Sc4Zr3TiIn4 intermetallic (C2/m)
functional: DFT-PBEsol
remark: another spin order may be lower
magnetic moment: 1.98 μB per formula unit